Formula & Space group & Method & Result \\
\hline
Nb$_{2}$SbTa & P4$_{2}$/mmc, tetragonal & r²SCAN & electron occupation of the 5d subshell per tantalum atom 4.1; Ta 5d-band center vs. E$_{F}$ (occupied states) -2.00 eV; electron occupation of the 4d subshell per niobium atom 4.4; Nb 4d-band center vs. E$_{F}$ (occupied states) -1.95 eV; electron occupation of the 5s subshell per antimony atom 1.3; Sb 5s-band center vs. E$_{F}$ (occupied states) -10.77 eV \\
CdK$_{2}$Tl$_{3}$ & Cm, monoclinic & r²SCAN & electron occupation of the 3p subshell per potassium atom 6.0; K 3p-band center vs. E$_{F}$ (occupied states) -15.30 eV; electron occupation of the 4d subshell per cadmium atom 10; Cd 4d-band center vs. E$_{F}$ (occupied states) -9.14 eV; electron occupation of the 6s subshell per thallium atom 1.6; Tl 6s-band center vs. E$_{F}$ (occupied states) -6.38 eV \\
In$_{2}$Pd$_{3}$Sb & Cmcm, orthorhombic & r²SCAN & electron occupation of the 4d subshell per palladium atom 9.3; Pd 4d-band center vs. E$_{F}$ (occupied states) -3.35 eV; electron occupation of the 5s subshell per indium atom 1.3; In 5s-band center vs. E$_{F}$ (occupied states) -5.45 eV; electron occupation of the 5p subshell per indium atom 1.8; In 5p-band center vs. E$_{F}$ (occupied states) -3.15 eV \\
Cd$_{5}$Cl$_{12}$Hg & C2/m, monoclinic & r2SCAN+rVV10 & electron occupation of the 5d subshell per mercury atom 10; occupied Hg 5d band centre relative to the VBM -4.94 eV; electron occupation of the 4d subshell per cadmium atom 10; occupied Cd 4d band centre relative to the VBM -6.57 eV; electron occupation of the 3p subshell per chlorine atom 5.6; occupied Cl 3p band centre relative to the VBM -1.56 eV \\
GaPO$_{4}$·H$_{2}$O & C2/c, monoclinic & r²SCAN & electron occupation of the 3p subshell per phosphorus atom 1.1; occupied P 3p band centre relative to the VBM -5.08 eV; electron occupation of the 2p subshell per oxygen atom 5.0; occupied O 2p band centre relative to the VBM -3.26 eV \\
Nb2O3F3 & R-3m & r²SCAN & electron occupation of the 4d subshell per niobium atom 2.6; Nb 4d-band center vs. E$_{F}$ (occupied states) -6.23 eV; electron occupation of the 2p subshell per oxygen atom 4.7; O 2p-band center vs. E$_{F}$ (occupied states) -5.73 eV; electron occupation of the 2p subshell per fluorine atom 5.6; F 2p-band center vs. E$_{F}$ (occupied states) -7.16 eV \\
NiCo2O4 & Imma & r2SCAN+U & electron occupation of the 3d subshell per nickel atom 8.1; occupied Ni 3d band centre relative to the VBM -3.24 eV; electron occupation of the 3d subshell per cobalt atom 7.2; occupied Co 3d band centre relative to the VBM -2.18 eV; electron occupation of the 2p subshell per oxygen atom 5.1; occupied O 2p band centre relative to the VBM -3.80 eV \\
2,3-dihydroxybutanedioic acid (C$_{4}$H$_{6}$O$_{6}$) & P-1, triclinic & r2SCAN+rVV10 & electron occupation of the 2p subshell per carbon atom 2.1; occupied C 2p band centre relative to the VBM -5.69 eV; electron occupation of the 1s subshell per hydrogen atom 0.5; occupied H 1s band centre relative to the VBM -6.28 eV; electron occupation of the 2p subshell per oxygen atom 4.6; occupied O 2p band centre relative to the VBM -3.75 eV \\